Cd1 Cu2 Ge1 S2 Te2 [Fmm2] was studied in HSE06+SOC, where its intrinsic S at T = 600 K (DOS scattering model) equals -544 μV K⁻¹ and its intrinsic S at T = 900 K (DOS scattering model) equals -395 μV K⁻¹. Hf1 Pd4 Sb4 Zr2 [I-42m] was studied in HSE06+SOC, where its intrinsic S at T = 600 K (DOS scattering model) equals -530 μV K⁻¹ and its intrinsic S at T = 900 K (DOS scattering model) equals -337 μV K⁻¹.